Calculations on Ba3SrZn2As2Sb2 (space group Pm) with HSE06 yield a highest zone-centre vibration of the computed cell of 252.9 cm⁻¹ and an energy of mixing from Ba2ZnAsSb and Sr2ZnAsSb in the P21/m structure of 4.907 meV/atom.
Calculations on La3Bi2Se (space group P-3m1) with r²SCAN+rVV10 yield an interband ε2 (0.5 eV) of 27, an interband ε2 (0.75 eV) of 5.6, an interband ε2 (1 eV) of 2.6, an interband ε2 (1.25 eV) of 4.2, an interband ε2 (1.5 eV) of 5.5 and an interband ε2 (2 eV) of 9.3.
Calculations on the (10-3) surface of Ca2B2O5 (space group P21/c) (ending in O (out of CaBO4) over CaBO3 (out of CaBO4) and CaBO, from the bulk band edges) with HSE06 yield a surface ionization energy of 6.87 eV.
With r²SCAN+rVV10, we obtain for YbI2 (space group P-3m1) a nearest neighbours (Yb–I) of 3.11 Å.